orthorhombic TaVN2 (Amm2) by r2SCAN meta-GGA -> unit-cell volume (16 atoms) 156.4 Å³
trigonal AuCuSn2 (P-3m1) by PET-OMAD-S (machine-learned potential) -> volume of the unit cell 81.10 Å³, number of atoms in the cell 4
trigonal MgSnTe2 (P-3m1) by r²SCAN+rVV10 -> unit cell volume (Z = 1) 117.8 Å³, volume per atom 29.45 Å³
cubic Y2AuIn (Fm-3m) by r²SCAN+rVV10 -> cell volume V (16 atoms) 394.4 Å³
MgGeTeO6 (P312) by HSE06 hybrid DFT -> unit cell volume 97.29 Å³, number of formula units Z 1
B2 NiAl (Pm-3m) by DFT (PBE) -> volume of the conventional unit cell (Z = 1) 24.22 Å³, volume per atom 12.11 Å³
Ba2BiPtO6 (Fm-3m) by r2SCAN meta-GGA -> unit-cell volume 600.8 Å³, number of formula units Z 4
HgZnO2 (P3m1) by revPBE -> unit cell volume 184.5 Å³, number of atoms in the cell 12
orthorhombic KPH2 (Imm2) by r2SCAN meta-GGA -> unit cell volume 162.3 Å³, number of atoms in the cell 8
hcp Cd by r2SCAN meta-GGA -> volume of the unit cell 44.24 Å³, number of atoms in the cell 2
rhombohedral Sc2Nb2C3 (R-3m) by r²SCAN+rVV10 -> unit cell volume (hexagonal axes) 283.1 Å³, number of atoms in the cell 21
half-Heusler TbPdBi by r²SCAN+rVV10 -> unit cell volume (Z = 4) 294.7 Å³, volume per atom 24.56 Å³
cubic CeIr3 (Pm-3m) by DFT (PBE) -> cell volume V 67.96 Å³, number of formula units Z 1, volume per atom 16.99 Å³
CsSrFe4As4 (P4/mmm) by r2SCAN meta-GGA -> unit-cell volume 220.8 Å³, number of atoms in the cell 10, volume per atom 22.08 Å³
cubic WInCl6 (F-43m) by DFT (PBEsol) -> cell volume (Z = 4) 883.5 Å³, volume per atom 27.61 Å³
ZrRuSn (P-62m) by optB86b-vdW -> unit cell volume 167.8 Å³, number of atoms in the cell 9, volume per atom 18.64 Å³
rhombohedral Ra2PaSbO6 (R3) by r2SCAN meta-GGA -> conventional cell volume (hexagonal axes, 30 atoms) 531.9 Å³
orthorhombic NdGaO3 (Pnma) by rVV10 -> unit-cell volume (20 atoms) 243.4 Å³
monoclinic Lu2MnO4 (P2_1/c) by r²SCAN+U -> unit cell volume 366.0 Å³, number of atoms in the cell 28
B2 CoAl by DFT (PBEsol) -> unit cell volume 22.44 Å³, number of atoms in the cell 2
Ga2PAs (P3m1) by DFT (PBEsol) -> volume of the conventional unit cell 85.31 Å³, number of atoms in the cell 4, volume per atom 21.33 Å³
hexagonal LaPd2Ga (P6_3/mmc) by r2SCAN meta-GGA -> cell volume 164.8 Å³, number of formula units Z 2
Ti4CoP (I422) by r²SCAN+SOC -> volume of the conventional unit cell 174.2 Å³, number of atoms in the cell 12
tetragonal Cu9Hg2Ge (P4/mmm) by optB88-vdW -> cell volume V (12 atoms) 166.8 Å³
monoclinic Na2CdPbO4 (P2/m) by r2SCAN meta-GGA -> unit-cell volume (8 atoms) 105.3 Å³
trigonal W2MoSiC4 (P3m1) by r2SCAN meta-GGA -> unit-cell volume (16 atoms) 193.3 Å³, volume per atom 12.08 Å³
monoclinic In8Bi2AsP3 (Pm) by DFT (PBEsol) -> unit-cell volume 343.3 Å³, number of atoms in the cell 14, volume per atom 24.52 Å³
ZrRuCo4 (F-43m) by DFT (PBEsol) -> unit cell volume 298.7 Å³, number of atoms in the cell 24
rhombohedral W3Ta3Co7 (R3m) by EAM (force field) -> conventional cell volume (hexagonal axes) 538.0 Å³, number of formula units Z 3, volume per atom 13.79 Å³
rhombohedral FeIn2SnO6 (R3) by SevenNet-l3i5 (machine-learned potential) -> volume of the conventional unit cell (hexagonal axes) 379.9 Å³, number of atoms in the cell 30
tetragonal Cu3Se2 (P-42_1m) by DFT (PBEsol) -> unit cell volume (Z = 2) 168.6 Å³, volume per atom 16.86 Å³
rhombohedral TaW6Al (R-3m) by EAM (force field) -> cell volume V (hexagonal axes) 395.4 Å³, number of atoms in the cell 24